When GeSe₂ (germanium diselenide) in P4₁2₁2, no. 92 is calculated with HSE06, the unit cell volume (12 atoms) is 339.4 Å³.

When HfTiN₂ in P3̄m1, no. 164 is calculated with MACE-MPA-0 (machine-learned potential), the unit cell volume is 43.98 Å³ and the number of atoms in the cell is 4.

We ran r²SCAN on Hf₃NbN₄ in C2/m, no. 12 and found that its conventional cell volume (16 atoms) is 182.1 Å³.

We ran r²SCAN on β-NaFeO2-type magnesium silicon nitride and found that its volume of the unit cell (16 atoms) is 169.6 Å³.

When CuIn₂PS₂ in Cm, no. 8 is calculated with HSE06, the volume of the unit cell (12 atoms) is 276.1 Å³.

We ran PET-OMAD-S (machine-learned potential) on In₄Ga₃As₇ in R3m, no. 160 and found that its unit cell volume (hexagonal axes, 42 atoms) is 1088 Å³ and its volume per atom is 25.90 Å³.

When kesterite CZTSe in I4̄, no. 82 is calculated with PBEsol, the unit-cell volume is 362.3 Å³, the number of atoms in the cell is 16 and the volume per atom is 22.65 Å³.

When Ba₂Au₄ZnGaIn₂ in C222, no. 21 is calculated with MACE-MPA-0 (machine-learned potential), the unit-cell volume is 510.1 Å³ and the number of atoms in the cell is 20.